DFT results

At the PBE level, PbO [R-3] shows a m*_DOS,h of 1.564 m_0 and a splitting between the top two valence bands at the VBM of 0.67 eV.